{"formula": "C15 ThRu₂", "xc": "MACE-MPA-0 (machine-learned potential)", "unit-cell volume [Å³]": 453.7, "number of atoms in the cell": 24, "volume per atom [Å³]": 18.90}
{"formula": "Zr₄HfSiN₂", "sg": "P6̄m2", "xc": "MACE-MPA-0 (machine-learned potential)", "unit-cell volume (Z = 1) [Å³]": 134.4}
{"formula": "β-PbO2", "sg": "P42/mnm", "xc": "PBE", "volume of the unit cell (6 atoms) [Å³]": 87.95}
{"formula": "tin telluride Sn₅Te₆", "sg": "R3̄m", "xc": "HSE06", "cell volume (hexagonal axes) [Å³]": 1068, "number of atoms in the cell": 33}